[r2SCAN meta-GGA] tetragonal PbCa3Se4 [No. 139]: cell volume V (32 atoms) = 871.6 Å³
[HISS] tetragonal CaBa2SbBr2Cl [No. 123]: unit cell volume (Z = 1) = 281.9 Å³, volume per atom = 40.27 Å³
[r2SCAN meta-GGA] tetragonal MoEr2O5 [No. 84]: cell volume = 413.4 Å³, number of formula units Z = 4
[HSE06 hybrid DFT] tetragonal NbZrP [No. 139]: volume of the unit cell = 204.7 Å³, number of atoms in the cell = 12
[Stillinger-Weber (force field)] tetragonal CdZnHg2Te4 [No. 121]: volume of the conventional unit cell = 517.8 Å³, number of formula units Z = 2
[DFT (PBE)] cubic Pb3Ca [No. 221]: unit-cell volume (4 atoms) = 122.2 Å³
[PBE+U] LiCo2C2O7 [Cc]: volume of the unit cell (Z = 4) = 621.1 Å³, volume per atom = 12.94 Å³
[r2SCAN+rVV10] BaNb2Co2As4 [Pmna]: volume of the conventional unit cell = 396.9 Å³, number of formula units Z = 2
[CHGNet 0.3.0 (machine-learned potential)] HfTiO2 [P321]: conventional cell volume = 142.2 Å³, number of formula units Z = 3
[DFT (PBEsol)] HfGe3Si2N8 [R3m]: cell volume V (hexagonal axes, 42 atoms) = 420.2 Å³
[PET-OMat-S+D3(BJ) (machine-learned potential)] rhombohedral AgScSe2 [No. 160]: conventional cell volume (hexagonal axes) = 277.2 Å³, number of formula units Z = 3
[HSE06 hybrid DFT] orthorhombic ZnHgPb2Te4 [No. 25]: volume of the unit cell (8 atoms) = 315.8 Å³, volume per atom = 39.48 Å³
[MACE-MPA-0 (machine-learned potential)] cubic perovskite SnPbO3: volume of the conventional unit cell = 69.93 Å³, number of formula units Z = 1
[r2SCAN meta-GGA] cubic AlAuLi2 [No. 216]: unit cell volume = 234.9 Å³, number of atoms in the cell = 16
[r2SCAN meta-GGA] rhombohedral Lu4Sr3O9 [No. 146]: unit cell volume (hexagonal axes, 48 atoms) = 735.3 Å³
[PET-MAD-S 1.6 (machine-learned potential)] monoclinic In3PAsSb [No. 8]: cell volume = 353.1 Å³, number of atoms in the cell = 12
[r2SCAN meta-GGA] tetragonal Nb2TiBi2PbSrO12 [No. 107]: unit-cell volume = 497.4 Å³, number of formula units Z = 2
[SCAN] cubic SnOsNbLi [No. 216]: cell volume V = 249.5 Å³, number of formula units Z = 4
[r2SCAN+rVV10] tetragonal BiOI [P4/nmm]: unit-cell volume (Z = 2) = 147.2 Å³
[r2SCAN meta-GGA] orthorhombic Ni2PtFeB2 [No. 42]: unit cell volume = 234.0 Å³, number of atoms in the cell = 24
[DFT (PBE)] hexagonal NiRuPr3 [No. 176]: conventional cell volume (10 atoms) = 261.8 Å³
[HSE06 hybrid DFT] LN-type TiZnO3: unit cell volume (hexagonal axes, Z = 6) = 306.9 Å³
[r2SCAN meta-GGA] monoclinic Zr2SrO5 [No. 12]: unit cell volume = 449.0 Å³, number of atoms in the cell = 32, volume per atom = 14.03 Å³
[r2SCAN+rVV10] tetragonal V2BaTl4O8 [No. 88]: unit-cell volume = 1095 Å³, number of formula units Z = 4